Calculated properties

NASICON-type MnTi4(PO4)6 / r2SCAN+U / Mn root mean square displacement (1D RMSD) at 0 K 0.050 Å / Ti root mean square displacement (1D RMSD) at 0 K 0.039 Å / P root mean square displacement (1D RMSD) at 0 K 0.039 Å / O root mean square displacement (1D RMSD) at 0 K 0.061 Å
MgAl2Te4 (I-42m) / r2SCAN+rVV10 / Mg root mean square displacement (1D RMSD) at 0 K 0.062 Å / Al root mean square displacement (1D RMSD) at 0 K 0.055 Å / Te root mean square displacement (1D RMSD) at 0 K 0.042 Å